We ran DFT (r2SCAN) on GeO₁₆Zr₇ (space group P1, #1) and found that its unit-cell volume (Z = 2) is 555.8 Å³ and its volume per atom is 11.58 Å³.

When Au₄Cs₃K (space group Pmmm, #47) is calculated with DFT (r2SCAN), the volume of the unit cell is 295.8 Å³ and the number of formula units Z is 1.